Crystal, Symmetry, System, Theory, Remark, Result
La2RhGa8, P4/mmm, -, r2SCAN, -, number of 4s electrons per gallium atom in filled states 1.1; EF-referenced center of mass of the occupied Ga 4s partial DOS -5.95 eV; number of 4p electrons per gallium atom in filled states 1.8; EF-referenced center of mass of the occupied Ga 4p partial DOS -3.06 eV
La2NiAs, Cmcm, -, r2SCAN+rVV10, -, Ni–Ni nearest-neighbor distance 2.40 Å; minimum La–Ni interatomic distance 2.91 Å; minimum La–As interatomic distance 2.99 Å
TlSc5S8, C2/m, -, r2SCAN, -, average electron effective mass 0.80 mₑ
V3Mo(PO4)6, P1, -, r2SCAN+U, -, elastic stiffness constant C45 5.4 GPa; elastic stiffness constant C46 11.8 GPa; elastic stiffness constant C56 10.4 GPa
CoAl(110) on Mo-ended Mo3Si(001) (A15 structure), -, -, r2SCAN+rVV10, -, W_sep 3.64 J m-2; adhesion work (no more than twice the surface energy of the metal) 3.64 J m-2; equilibrium contact angle 69 degrees; interface spacing 1.56 Å
Sr7In3O2, Cmmm, -, PBEsol, -, electronic DOS in a window of about ±0.4 eV centered on the Fermi energy 0.478 states/eV per atom
Ag4SiSe4, Cm, -, r2SCAN, -, elastic stiffness constant C44 14.6 GPa; elastic stiffness constant C55 15.6 GPa; elastic stiffness constant C66 12.1 GPa; elastic stiffness constant C15 2.6 GPa; elastic stiffness constant C25 5.5 GPa; elastic stiffness constant C35 0.5 GPa
FrMnGaF6, Imma, -, r2SCAN+U, -, minimum Ga–F interatomic distance 1.87 Å; minimum Mn–F interatomic distance 2.07 Å; minimum Fr–F interatomic distance 3.12 Å
Fr3TlAs, Cmcm, -, r2SCAN+rVV10, -, N(EF) including spin-orbit coupling 0.54 per eV per atom
CuMnV4O12, C2, -, r2SCAN+U, -, "∂Eg/∂p -9.3 meV/GPa; calculated slope of Eg versus the natural logarithm of volume 0.58 eV; calculated direct-gap volume deformation potential aV 1.66 eV; normalized volume derivative of the magnetic moment, (V/M)(dM/dV) -0.05; modulus of hydrostatic compression 62.3 GPa"
Mg2Sn3O8, C2/m, -, r2SCAN, -, EFG tensor eigenvalue Vzz for Mg 0.66 ×10²¹ V/m²; electric field gradient asymmetry η at the magnesium nucleus 0.69; Mg quadrupolar coupling constant CQ (absolute value) 3.17 MHz; highest NQR transition frequency for Mg 0.884 MHz
La2Au3InGe4, P-4m2, -, r2SCAN, -, formation energy from the elements -0.58 eV/atom
CaSc4Rh5, P4/mmm, "(001) surface, terminated by half a layer of Ca over Rh", r2SCAN, -, WF 2.34 eV
Ir6Zn5Sn, Immm, -, r2SCAN, -, average volume of iridium atoms by Bader partitioning 18.0 Å³; average volume of zinc atoms by Bader partitioning 9.7 Å³; average volume of tin atoms by Bader partitioning 12.7 Å³
CuNi3Se4, P-4m2, -, r2SCAN, -, average volume per atom 19.1 Å3/atom
Ba3Zn2Sb4, C2/m, -, r2SCAN, -, magnetic moment 0.00 μ_B/atom
MnCo5Ga2, I4/mmm, (100) surface, r2SCAN, -, surface formation energy 1.89 J m-2
film of cubic PtSn2(111) on cubic ScAl3(110), -, -, r2SCAN+rVV10, -, W_sep 1.95 J m-2; shortest distance across the interface 2.58 Å; contact potential difference Φ(film) − Φ(substrate) 0.746 eV
Ba3CoC4, C2/m, -, r2SCAN, -, elastic stiffness constant C44 21.1 GPa; elastic stiffness constant C55 28.7 GPa; elastic stiffness constant C66 9.9 GPa; elastic stiffness constant C15 -20.2 GPa; elastic stiffness constant C25 13.3 GPa; elastic stiffness constant C35 12.3 GPa
KLiPtCl6, P312, -, r2SCAN+rVV10, -, minimum Pt–Cl interatomic distance 2.33 Å; minimum Li–Cl interatomic distance 2.51 Å; minimum K–Cl interatomic distance 3.08 Å
RbKCaO2, I4mm, -, PBEsol, without LO-TO splitting, highest Γ-point phonon frequency 507 1/cm
Ag2GeSiTe4, Fmm2, -, HSE06+SOC, -, intrinsic electrical conductivity in the c direction divided by the relaxation time at 300 K 0.00024 ×10¹⁸ per Ω m s; intrinsic electrical conductivity in the c direction divided by the relaxation time at 600 K 0.036 ×10¹⁸ per Ω m s; intrinsic electrical conductivity in the c direction divided by the relaxation time at 900 K 0.24 ×10¹⁸ per Ω m s
film of hexagonal Ti(10-11) on orthorhombic GeS(100), -, -, r2SCAN+rVV10, this method failed a lab check: work of separation, W_sep 3.53 J m-2
PtFe4Ni3, C2, +1.5% uniaxial strain along [100], PBEsol, -, magnetic moment 1.59 μ_B/atom
Ag2ZnSiTe4, I-4, on the lattice of Na2ZnSiTe4, HSE06, doubtful: it relaxed to a cell whose proportions differ from the given one's by over 8%, average electron effective mass 0.12 mₑ
ScZrFeRh, P4mm, -, r2SCAN, "metallic, and in good metals electrons carry most of the heat", B/G ratio 2.13; longitudinal speed of sound 5.47 km/s; S-wave velocity VS 2.94 km/s; average sound velocity 3.28 km/s; T_Debye 385 K; theoretical minimum κL 0.98 W/(m K)
MnHfCl6, R-3, -, r2SCAN+U+rVV10, -, formation energy from the elements -1.90 eV/atom
Zr4AuN2, Cmcm, -, r2SCAN, -, bulk modulus B0 186 GPa
NiP2O7, P21, -, r2SCAN+U, -, "b-axis hole mass mh,b 6.4 mₑ; hole eff. mass (17° from a) 9.1 mₑ; hole mass 17° off the ab-plane normal 11 mₑ"
BiGaF6, R-3, -1% biaxial strain in the (11-20) plane, HSE06+BSE, -, Eb (lowest direct exciton) 1.285 eV; EX (lowest bright state) 5.292 eV; n_BSE(589 nm) 1.712
film of tetragonal TlSe(100) on cubic Ge(111), -, -, r2SCAN+rVV10, -, W_sep 1.15 J m-2; shortest distance across the interface 2.36 Å; interfacial dipole energy 0.26 eV
Ca3(PO4)2, R-3m, "Li replacing Ca (LiCa), site 6c at 0 0 0.2", r2SCAN with HSE06 band edges, further charges may be stable, ZPL of the conduction-band-to-defect transition (initial charge state 0) 6.17 eV; relaxation energy for electron capture in charge state 0 1.84 eV; average vibrational quantum for electron capture by a centre of charge 0 71 meV; configuration-coordinate crossing-point barrier for electron capture by the 0 charge state 2.56 eV; luminescence band maximum for radiative capture of an electron by the defect with charge 0 4.34 eV; 300 K emission peak width (FWHM) for capture of a CBM electron by the 0 charge state 0.91 eV